Calculated properties

When Cs<sub>4</sub>Cu<sub>2</sub>PdS<sub>6</sub> (C2/m) is calculated with DFT-r2SCAN, the unit cell volume (26 atoms) is 836.9 Å³. When CdMgSSe (R3m) is calculated with DFT-PBEsol, the unit cell volume (hexagonal axes, 12 atoms) is 302.9 Å³. When InAl<sub>3</sub>As<sub>4</sub> (Pm) is calculated with MACE-MPA-0+D3(BJ) (machine-learned potential), the unit cell volume is 192.8 Å³ and the number of formula units Z is 1. When celestine (strontium sulfate) (Pnma) is calculated with LAK, the unit cell volume is 309.4 Å³ and the number of atoms in the cell is 24. We ran r²SCAN+SOC on ZnPd<sub>2</sub>Si<sub>2</sub> (C2/m) and found that its unit cell volume (Z = 2) is 159.9 Å³. We ran DFT-r2SCAN on TiV<sub>2</sub>C<sub>3</sub> (P-3m1) and found that its unit cell volume (Z = 1) is 55.68 Å³ and its volume per atom is 9.280 Å³. When KNa<sub>2</sub>Sb (Fm-3m) is calculated with PET-MAD-S 1.6 (machine-learned potential), the unit cell volume is 454.5 Å³ and the number of formula units Z is 4. When rock-salt lead selenide (Fm-3m) is calculated with vdW-DF2, the unit cell volume (8 atoms) is 263.3 Å³ and the volume per atom is 32.91 Å³. We ran PBE+U on Cr2RhP2O10 (P21/c) and found that its unit cell volume (30 atoms) is 352.2 Å³. When platinum (Fm-3m) is calculated with optB88-vdW, the unit cell volume (4 atoms) is 63.01 Å³. When Au2ZnSnTe4 (I-42m) is calculated with MACE-MPA-0 (machine-learned potential), the unit cell volume (16 atoms) is 524.1 Å³. When silicon carbide (P-6m2) is calculated with vdW-DF-cx, the unit cell volume (4 atoms) is 54.09 Å³ and the volume per atom is 13.52 Å³. We ran r²SCAN+rVV10 on Tl<sub>2</sub>Ca<sub>3</sub>I<sub>8</sub> (C2/m) and found that its unit cell volume (26 atoms) is 1143 Å³. We ran DFT-HSE06 on Na<sub>2</sub>AgAuTe<sub>2</sub> (P-6m2) and found that its unit cell volume (Z = 1) is 161.8 Å³. When Na<sub>3</sub>Mn<sub>2</sub>HfS<sub>6</sub> (C2/m) is calculated with DFT-r2SCAN, the unit cell volume (24 atoms) is 466.8 Å³. When Nd4B4O11F2 (C2/c) is calculated with r²SCAN+rVV10, the unit cell volume (84 atoms) is 903.0 Å³. When CsLaRu<sub>2</sub>O<sub>7</sub> (P4/mmm) is calculated with DFT-r2SCAN, the unit cell volume (Z = 1) is 162.2 Å³ and the volume per atom is 14.75 Å³. We ran DFT (LDA) on Sr2WAlO6 (Fm-3m) and found that its unit cell volume is 449.6 Å³, its number of formula units Z is 4 and its volume per atom is 11.24 Å³. We ran MACE-MPA-0 (machine-learned potential) on SnPbFeTaO6 (F-43m) (remark: not the ground state) and found that its unit cell volume is 527.3 Å³ and its number of formula units Z is 4. We ran DFT-r2SCAN on Ca2Pt3Ga4Si (P-4m2) and found that its unit cell volume (10 atoms) is 185.6 Å³ and its volume per atom is 18.56 Å³. We ran optB88-vdW on AgGeSeS<sub>2</sub> (C2/m) and found that its unit cell volume (20 atoms) is 475.2 Å³. When NaRu2P2 (I4/mmm) is calculated with r²SCAN+rVV10, the unit cell volume is 152.8 Å³, the number of atoms in the cell is 10 and the volume per atom is 15.28 Å³. When Sr<sub>2</sub>Ag<sub>2</sub>In (C2/c) is calculated with DFT-r2SCAN, the unit cell volume (20 atoms) is 566.6 Å³. When NbBr5 (P-1) is calculated with r²SCAN+rVV10, the unit cell volume (12 atoms) is 367.6 Å³ and the volume per atom is 30.63 Å³.